With r²SCAN, we obtain for AsGa3Sb2 (No. 164) a cell volume V of 132.5 Å³, a number of atoms in the cell of 6 and a volume per atom of 22.08 Å³.
With DFT-LDA, we obtain for SnSSe (P63mc) a unit cell volume (Z = 2) of 139.6 Å³.
With GGA-PBEsol, we obtain for intermetallic VPd2 (No. 71) a cell volume of 83.09 Å³ and a number of formula units Z of 2.
With r2SCAN+U, we obtain for silver manganese fluoride (AgMnF6) (No. 2) a volume of the conventional unit cell of 101.4 Å³ and a number of atoms in the cell of 8.
Calculations on cesium bismuth telluride (CsBi5Te8) (No. 12) with r2SCAN+rVV10 yield a cell volume V of 1065 Å³ and a number of atoms in the cell of 28.
With GGA-PBE, we obtain for ordered In0.5Al0.5P (No. 115) a unit-cell volume of 93.69 Å³, a number of atoms in the cell of 4 and a volume per atom of 23.42 Å³.
With GGA-PBE, we obtain for hafnium zirconium titanium nitride (HfZrTi4N6) (No. 6) a conventional cell volume of 125.7 Å³ and a number of formula units Z of 1.
Calculations on intermetallic VNb3 (No. 123) with MS2 yield a unit-cell volume of 67.78 Å³, a number of formula units Z of 1 and a volume per atom of 16.95 Å³.
With r²SCAN, we obtain for intermetallic BaNb2Ni (No. 64) a unit cell volume of 3715 Å³ and a number of formula units Z of 32.
Calculations on GeSi4 (R3m) with CHGNet 0.3.0 (machine-learned potential) yield a cell volume V (hexagonal axes, 30 atoms) of 631.4 Å³ and a volume per atom of 21.05 Å³.
Calculations on iron(II) telluride (No. 194) with r2SCAN+rVV10 yield a unit-cell volume of 81.92 Å³, a number of atoms in the cell of 4 and a volume per atom of 20.48 Å³.
Calculations on Ag2AsInS4 (No. 82) with HSE yield a unit cell volume of 396.0 Å³, a number of formula units Z of 2 and a volume per atom of 24.75 Å³.
Calculations on iron platinum phosphide (FePtP6) (No. 12) with PET-OMat-S (machine-learned potential) yield a unit cell volume of 498.0 Å³ and a number of atoms in the cell of 32.
With r²SCAN, we obtain for CoOTe (No. 129) (remark: doubtful) a cell volume of 109.0 Å³, a number of atoms in the cell of 6 and a volume per atom of 18.17 Å³.
Calculations on In3AlAs4 (P1) with MACE-MPA-0 (machine-learned potential) yield a conventional cell volume of 224.1 Å³ and a number of formula units Z of 1.
With SevenNet-0 (machine-learned potential), we obtain for hafnium vanadium cobalt silicide (HfVCo2Si2) (No. 31) a unit cell volume of 159.5 Å³ and a number of formula units Z of 2.
With SevenNet-0 (machine-learned potential), we obtain for copper indium tin oxide (CuInSn2O6) (No. 38) a unit cell volume (20 atoms) of 274.6 Å³.
With GGA-PBEsol, we obtain for ordered Ga0.2Al0.8Sb (No. 160) a unit cell volume (hexagonal axes) of 875.9 Å³ and a number of atoms in the cell of 30.
With GGA-PBE, we obtain for lillianite (Bi2Pb3S6) a cell volume of 1176 Å³ and a number of atoms in the cell of 44.
With HSE, we obtain for Pd4NiAuIn6 (I4/mmm) a volume of the unit cell of 420.7 Å³ and a number of atoms in the cell of 24.
With WC, we obtain for FeSi-type ruthenium monosilicide a unit cell volume of 104.2 Å³, a number of formula units Z of 4 and a volume per atom of 13.02 Å³.
Calculations on Br2P2PtZr (No. 6) with SevenNet-l3i5+D3(BJ) (machine-learned potential) (remark: doubtful: it relaxed to a cell whose proportions differ from the given one's by over 8%) yield a cell volume of 129.7 Å³, a number of formula units Z of 1 and a volume per atom of 21.62 Å³.
Calculations on Sc3Ga (I4/mmm) with GGA-PBEsol yield a unit cell volume (Z = 2) of 162.4 Å³.
Calculations on molybdenum with MS2 yield a cell volume V of 31.00 Å³ and a number of atoms in the cell of 2.